Computed values

Zn2PbO3 (space group Immm) by optB88-vdW => cell volume V (12 atoms) 154.2 Å³, volume per atom 12.85 Å³